{"compound": "In4Ga4Sn", "space_group": "I4/mmm", "method": "DFT-r2SCAN", "modulus of the gallium nuclear quadrupole coupling e²Qq/h [MHz]": 15.3, "Ga NQR frequency ν_NQR (highest line) [MHz]": 7.65}
{"compound": "La2PdPt4Si3", "space_group": "P-4m2", "method": "DFT-r2SCAN", "modulus of the palladium nuclear quadrupole coupling e²Qq/h [MHz]": 40.1, "Pd NQR frequency ν_NQR (highest line) [MHz]": 12.0}